DFT results

We ran PBE on Fe<sub>3</sub>PtPd<sub>4</sub>Ni<sub>4</sub> in Pmm2 (+1.5% shear strain between [100] and [010]) and found that its calculated energy band gap is 0.00 eV.

We ran HSE06 on KBaI<sub>3</sub> in R3c and found that its calculated energy band gap is 5.14 eV.